{"compound": "Ca2CdSn", "space_group": "Fm-3m", "method": "r2SCAN", "cell volume (16 atoms) [Å³]": 446.3, "volume per atom [Å³]": 27.89}
{"compound": "hexagonal CaAuC4", "space_group": "P6/mmm", "method": "r2SCAN", "cell volume (12 atoms) [Å³]": 168.7}
{"compound": "trigonal cerous oxide (Ce2O3)", "space_group": "P-3m1", "method": "r2SCAN", "cell volume V (5 atoms) [Å³]": 76.49, "volume per atom [Å³]": 15.30}
{"compound": "SnZn3S4", "space_group": "P-43m", "method": "N12", "conventional cell volume (8 atoms) [Å³]": 178.0, "volume per atom [Å³]": 22.25}
{"compound": "wurtzite magnesium sulphide", "method": "LAK", "volume of the conventional unit cell [Å³]": 90.62, "number of formula units Z": 2}
{"compound": "tetragonal Cd4TeS3", "space_group": "I-42m", "method": "r2SCAN", "conventional cell volume [Å³]": 440.5, "number of formula units Z": 2}
{"compound": "BeSb2", "space_group": "C2221", "method": "r2SCAN", "cell volume (12 atoms) [Å³]": 340.2}
{"compound": "rhombohedral Pb2CGe", "space_group": "R3m", "method": "PBE+D3", "volume of the unit cell (hexagonal axes, Z = 3) [Å³]": 263.5}
{"compound": "TlTaF6", "space_group": "R-3", "method": "r2SCAN", "unit cell volume (hexagonal axes) [Å³]": 390.2, "number of atoms in the cell": 24}
{"compound": "zinc-blende indium(III) antimonide", "space_group": "F-43m", "method": "r2SCAN", "unit cell volume (8 atoms) [Å³]": 282.1, "volume per atom [Å³]": 35.26}
{"compound": "monoclinic Ag3AuCd2Ge2S4Se4", "space_group": "C2", "method": "PBEsol", "unit cell volume (32 atoms) [Å³]": 762.4}
{"compound": "orthorhombic Al(SO4)F", "space_group": "Pnma", "method": "HSE06", "unit-cell volume [Å³]": 303.5, "number of atoms in the cell": 28, "volume per atom [Å³]": 10.84}
{"compound": "TiSiC2", "space_group": "P3m1", "method": "PET-OMAD-S+D3(BJ) (machine-learned potential)", "unit cell volume [Å³]": 90.92, "number of atoms in the cell": 8}
{"compound": "cubic SnGe", "space_group": "F-43m", "method": "LDA", "cell volume V [Å³]": 222.4, "number of atoms in the cell": 8, "volume per atom [Å³]": 27.81}
{"compound": "rhombohedral CdHg3Te4", "space_group": "R3m", "method": "PBEsol", "unit cell volume (hexagonal axes) [Å³]": 825.9, "number of formula units Z": 3, "volume per atom [Å³]": 34.41}
{"compound": "rhombohedral Tl2YCuCl6", "space_group": "R3", "method": "r2SCAN+rVV10", "cell volume V (hexagonal axes, 30 atoms) [Å³]": 804.9, "volume per atom [Å³]": 26.83}
{"compound": "rhombohedral Ca3BN2Br3", "space_group": "R32", "method": "PET-MAD-S 1.6 (machine-learned potential)", "unit-cell volume (hexagonal axes, 108 atoms) [Å³]": 2686}
{"compound": "monoclinic CoCuAl", "space_group": "Pm", "method": "PBE", "volume of the unit cell (12 atoms) [Å³]": 148.4}
{"compound": "orthorhombic C4N6", "space_group": "Cmce", "method": "r2SCAN+rVV10", "unit cell volume (40 atoms) [Å³]": 532.0}
{"compound": "trigonal BaAg2MgV2O8", "space_group": "P-3", "method": "r2SCAN", "conventional cell volume (14 atoms) [Å³]": 189.6}
{"compound": "cubic Na3Cd4SbS8", "space_group": "P-43m", "method": "r2SCAN+rVV10", "unit cell volume [Å³]": 458.4, "number of atoms in the cell": 16}
{"compound": "CoAg5", "space_group": "P4/mmm", "method": "PBEsol", "unit cell volume (6 atoms) [Å³]": 93.92}
{"compound": "Mg2Ni2In", "space_group": "P4/mbm", "method": "r2SCAN", "volume of the unit cell [Å³]": 163.8, "number of atoms in the cell": 10}
{"compound": "trigonal tribarium diantimonide (Ba3Sb2)", "space_group": "P-3m1", "method": "r2SCAN+rVV10", "unit cell volume [Å³]": 220.0, "number of atoms in the cell": 5}
{"compound": "orthorhombic HfPbGe2O8", "space_group": "Cmm2", "method": "PET-MAD-S 1.6 (machine-learned potential)", "unit cell volume [Å³]": 268.9, "number of atoms in the cell": 24}
{"compound": "tetragonal InAlSb2", "space_group": "I-42d", "method": "PET-MAD-S 1.6+D3(BJ) (machine-learned potential)", "cell volume [Å³]": 505.1, "number of formula units Z": 4, "volume per atom [Å³]": 31.57}
{"compound": "SnGe3", "space_group": "R3m", "method": "GFN1-xTB (tight binding)", "volume of the conventional unit cell (hexagonal axes) [Å³]": 314.2, "number of atoms in the cell": 12, "volume per atom [Å³]": 26.19}
{"compound": "Ca6Se5S", "space_group": "C2/m", "method": "r2SCAN+rVV10", "unit cell volume [Å³]": 606.7, "number of atoms in the cell": 24}
{"compound": "rhombohedral Y3Sc3InN7", "space_group": "R3m", "method": "PBE", "unit cell volume (hexagonal axes, 42 atoms) [Å³]": 550.3, "volume per atom [Å³]": 13.10}
{"compound": "full-Heusler Fe2MnSi", "method": "HSE06", "conventional cell volume (16 atoms) [Å³]": 207.7}
{"compound": "CaGa10O16", "space_group": "R3m", "method": "r2SCAN", "volume of the unit cell (hexagonal axes) [Å³]": 872.4, "number of atoms in the cell": 81}
{"compound": "orthorhombic Sc7W3O20", "space_group": "Cmmm", "method": "r2SCAN+U", "conventional cell volume [Å³]": 711.0, "number of formula units Z": 2, "volume per atom [Å³]": 11.85}